[CHGNet 0.3.0+D3(BJ) (machine-learned potential)] tungsten molybdenum selenide WMoSe₄ (P-6m2, No. 187): unit-cell volume = 119.4 Å³, number of formula units Z = 1